Fe7NiB4 (Amm2, orthorhombic); PET-OMat-S (machine-learned potential); conventional cell volume: 216.2 Å³; number of atoms in the cell: 24
Na2FeAlMo2O10 (P-6m2); r2SCAN+U; conventional cell volume (64 atoms): 842.9 Å³; volume per atom: 13.17 Å³
La2CoIr4As3 (P-4m2, tetragonal); DFT-r2SCAN; conventional cell volume: 182.8 Å³; number of formula units Z: 1
KRbLaYTe3S (Pm, monoclinic); DFT-PBEsol; conventional cell volume: 278.0 Å³; number of formula units Z: 1
Y2Co5Cu2 (R-3m, rhombohedral); DFT-r2SCAN; conventional cell volume (hexagonal axes, Z = 6): 784.6 Å³
MAX-phase Ti2GeC; rVV10; conventional cell volume: 109.2 Å³; number of formula units Z: 2
Fe4Ni (I4/m); DFT-r2SCAN; conventional cell volume: 116.1 Å³; number of atoms in the cell: 10; volume per atom: 11.61 Å³
Ag2CuAl (P2/m, monoclinic); PET-MAD-S 1.6 (machine-learned potential); conventional cell volume: 121.3 Å³; number of atoms in the cell: 8; volume per atom: 15.16 Å³
PaSe5 (Cmcm, orthorhombic); r2SCAN+rVV10; conventional cell volume: 723.6 Å³; number of atoms in the cell: 24
lithium aluminum disulfide (R-3m, rhombohedral); DFT-PBEsol; conventional cell volume (hexagonal axes): 230.8 Å³; number of formula units Z: 3
mercuric telluride (F-43m, cubic); WC; conventional cell volume (8 atoms): 278.6 Å³
InAl5Sb6 (C222); PET-OMat-S (machine-learned potential); conventional cell volume: 748.4 Å³; number of formula units Z: 2
In2Ga2As3Sb (P3m1, trigonal); GFN1-xTB (tight binding); conventional cell volume: 212.7 Å³; number of formula units Z: 1
BaCuAl (Pnma, orthorhombic); DFT-r2SCAN; conventional cell volume (Z = 4): 292.0 Å³
Hf5RuRh4 (P4/mmm, tetragonal); DFT-r2SCAN; conventional cell volume: 171.4 Å³; number of atoms in the cell: 10
Mo3P (I-42m); DFT-PBE; conventional cell volume: 468.4 Å³; number of formula units Z: 8